Simulation summary

Task: estimate the r2SCAN+rVV10 result for Sr2AgSi (R3m).
Answer: colour CIELAB (L*) 70, colour CIELAB (a*) -1, colour CIELAB (b*) 0.00 and colour CIELAB (C*) 1

Task: estimate the r²SCAN result for NiIr2Zn5 intermetallic (#139).
Answer: colour CIELAB (L*) 83, colour CIELAB (a*) -2, colour CIELAB (b*) 11 and colour CIELAB (C*) 11

Q: What does r²SCAN give for MoRh6Pd (P4/mmm)?
A: The colour CIELAB (L*) is 89, the colour CIELAB (a*) is 0.00, the colour CIELAB (b*) is 1 and the colour CIELAB (C*) is 1.

Task: estimate the r²SCAN result for Ca3LaIr2 intermetallic (#12).
Answer: colour CIELAB (L*) 75, colour CIELAB (a*) 0.00, colour CIELAB (b*) 3 and colour CIELAB (C*) 3

Q: What does r²SCAN give for NdCuSb2 (neodymium copper antimonide) (#129)?
A: The colour CIELAB (L*) is 74, the colour CIELAB (a*) is 2, the colour CIELAB (b*) is 1 and the colour CIELAB (C*) is 2.

Q: What does r²SCAN give for GeRh2Si (#11)?
A: The colour CIELAB (L*) is 75, the colour CIELAB (a*) is -1, the colour CIELAB (b*) is -2 and the colour CIELAB (C*) is 3.

Q: What does r²SCAN give for Hf2Fe3Ru intermetallic (#194)?
A: The colour CIELAB (L*) is 81, the colour CIELAB (a*) is 1, the colour CIELAB (b*) is 2 and the colour CIELAB (C*) is 3.

Q: What does r²SCAN give for Zr6Pd5Au intermetallic (#12)?
A: The colour CIELAB (L*) is 78, the colour CIELAB (a*) is 1, the colour CIELAB (b*) is 15 and the colour CIELAB (C*) is 15.

Task: estimate the r²SCAN result for Zr4CuO2 (zirconium copper oxide) (#63).
Answer: colour CIELAB (L*) 79, colour CIELAB (a*) -1, colour CIELAB (b*) 3 and colour CIELAB (C*) 3

Q: What does r²SCAN give for MnPdZnGa intermetallic (#216)?
A: The colour CIELAB (L*) is 70, the colour CIELAB (a*) is 11, the colour CIELAB (b*) is 5 and the colour CIELAB (C*) is 12.

Q: What does r²SCAN give for V2H (C2/m)?
A: The colour CIELAB (L*) is 79, the colour CIELAB (a*) is -1, the colour CIELAB (b*) is 0.00 and the colour CIELAB (C*) is 1.

Task: estimate the r²SCAN result for Sr3Cu2Zn4 intermetallic (#12).
Answer: colour CIELAB (L*) 85, colour CIELAB (a*) -2, colour CIELAB (b*) 5 and colour CIELAB (C*) 5